DFT results

TiNb2Mo3 (space group Amm2) | r2SCAN | unit cell volume (Z = 2): 197.4 Å³